Computed values

According to r2SCAN+U, AgCuF3 in Pbam, #55 has a principal component of the electric field gradient at the silver site of 8.74 ×10²¹ V/m², a silver electric field gradient (EFG) asymmetry parameter of 0.35, a principal component of the electric field gradient at the copper site of -22.7 ×10²¹ V/m², a copper electric field gradient (EFG) asymmetry parameter of 0.55, a magnitude of the Cu quadrupole coupling constant of 121 MHz and a highest zero-field quadrupole resonance frequency of the Cu nuclei of 63.3 MHz. According to DD-RSH-CAM, Al5N6Sc in P-4m2, #115 has a computed smallest valence-to-conduction band gap at the same k-point of 4.750 eV. At the r2SCAN+rVV10 level, PdSb3Sr in Pbcm, #57 shows a mean atoms-in-molecules (AIM) basin volume for Sr of 19.9 Å^3, a mean atoms-in-molecules (AIM) basin volume for Pd of 19.1 Å^3 and a mean atoms-in-molecules (AIM) basin volume for Sb of 31.2 Å^3. According to DFT-r2SCAN, Ag2AuSr2 in C2/m, #12 has a real part ε1 of the complex permittivity for 633 nm light of -5.0 and an imaginary part of the dielectric function at 633 nm of 11. At the r2SCAN+rVV10 level, Rb2MnNp3S8 in R3m shows a me* of 44.00 m_e. At the r2SCAN+rVV10 level, GaCrMoTe4 in R3m shows a density ρ of 6.81 g/cm3, an energy relative to the most stable decomposition products of 64 meV atom⁻¹ and an E_coh of 3.58 eV/atom. According to DFT-r2SCAN, Ca2O6ReTi(110) in P-1, #2 has a γ_surf of 1.00 J/m². According to DFT-r2SCAN, CeF5K in Immm, #71 has a 3p-projected electron count per K site in the occupied bands of 6.0, a K 3p-band center vs. VBM (occupied states) of -8.91 eV, a 5d-projected electron count per Ce site in the occupied bands of 1.2, a Ce 5d-band center vs. VBM (occupied states) of -1.80 eV, a 4f-projected electron count per Ce site in the occupied bands of 0.8 and a Ce 4f-band center vs. VBM (occupied states) of -0.73 eV. At the DFT-HSE06 level, F8Mg2SrZn in Cmmm, #65 shows a high-frequency relative permittivity of 2.03, a refractive index (RI) of 1.42, a refractive index anisotropy (Δn) of 0.023, a reflectance R (hν < Eg) of 0.031 and an electronic polarizability αe of 9.47 Å³ per formula unit. At the DFT-r2SCAN level, CaTaIr2Al in I-4m2 shows a maximum phonon energy of 43 meV. At the PBEsol+DMFT at 600 K level, Ti2GaN in P63/mmc shows a percentage of magnetic-ion-derived states at the poorer edge of the DMFT gap Eg, reported as 0 if Eg is zero or set by a wide band of 0.00 %. According to r2SCAN+rVV10, the Mössbauer hyperfine parameters of 121Sb in C7H5Cl6OSb in P21/m, #11 has an isomeric shift of Sb referred to InSb of 4.72 mm/s, a signed quadrupole coupling constant (QCC) of Sb of -5.46 mm/s, a principal component of the electric field gradient at the antimony site of 12.4 ×10²¹ V/m² and an antimony electric field gradient (EFG) asymmetry parameter of 0.01. According to PET-OMat-S (machine-learned potential), V4W in I4/m, #87 has a bulk elastic modulus of 188 GPa. According to DFT-r2SCAN, ordered MgGeAs0.5P1.5 in C2, #5 has an atomic volume of 22.7 Å3/atom. According to DFT-r2SCAN, Ag3AuMg in Cmcm, #63 has a density of states at the Fermi level of 0.26 per eV per atom. According to DFT-r2SCAN, CdF4K2 in Pbam, #55 has a density-of-states mass of conduction electrons of 0.60 m_e, an effective density of states at the conduction band edge at 300 K of 1.2e+19 per cm³, a ΔE to next CB of 0.92 eV, a mh* of 11 m_e, a hole DOS effective mass of 8.3 m_e and a hole effective density of states (Nv) at 300 K of 6e+20 per cm³. At the DFT-r2SCAN level, YRhPt4 in Cmmm shows a resistivity × MFP, worst axis of 16.0 ×10⁻¹⁶ Ω m². At the DFT-r2SCAN level, BaCu2Zn5 in Immm, #71 shows a stiffness coefficient c11 of 74.0 GPa, a stiffness coefficient c12 of 47.9 GPa, a stiffness coefficient c13 of 27.8 GPa, a stiffness coefficient c22 of 111 GPa, a stiffness coefficient c23 of 29.8 GPa and a stiffness coefficient c33 of 61.8 GPa. According to r2SCAN with HSE06 band edges, N_O in Ca2Ge3O8 in C2/m, #12 (site 4i at 0.1 0 0.4, in the growth that favours it most) (remark: further charges may be stable) has a formation energy (charge 0, Fermi level at VBM) of 3.16 eV and a formation energy (charge -1, Fermi level at VBM) of 5.25 eV. According to DFT-PBEsol, Rb2S4SnSr in I-42m, #121 has a lowest optical phonon frequency at Γ (imaginary shown as negative) of 57.79 cm^-1, a one-third of the trace of the high-frequency dielectric tensor of 4.584, a long-wavelength refractive index n∞ averaged over polarisation directions of 2.141 and an optical birefringence (extraordinary minus ordinary) of 0.085. According to DFT-r2SCAN, Cr2MoVN4 in P3m1 (+2.4% biaxial strain in the (0001) plane) has a density of states within about 0.2 eV of the Fermi energy of 0.551 states/eV per atom, a strain energy of 21.18 meV atom⁻¹ and a half-trace of the in-plane stress tensor (compression negative) of 15.63 GPa. According to r2SCAN shifted to the HSE06 gap, AsCrO6Tl in C2, #5 has a computed E_onset − Eg of 0.00 eV, a direct absorption edge (α = 10 μm⁻¹) of 2.26 eV, a direct contribution to the absorption coefficient at 589 nm of 7.1 per μm and an ideal solar conversion efficiency of a 0.5 micron thick PV cell without phonon-assisted absorption of 23.3 %. At the r2SCAN+rVV10 with HSE06 band edges level, P-6c2 BaTiSi3O9 (0001) covered by P-3m1 TiS2 (0001) shows a VBO (TiS2 relative to BaTiSi3O9) of 3.54 eV and a CBO (TiS2 relative to BaTiSi3O9) of -0.91 eV. According to DFT-r2SCAN, Y2Ru2B2C in C2/m has a free-carrier plasma energy without interband screening of 3.38 eV, a smallest eigenvalue of the unscreened plasma frequency tensor of 1.77 eV, a lowest plasmon energy ħω_pl of 16.84 eV, a percentage of solar radiation absorbed by an opaque slab of 52 %, a daylight transmission at 10 nm thickness of 27 % and a spectral extent of optical hyperbolicity of 0.00 eV.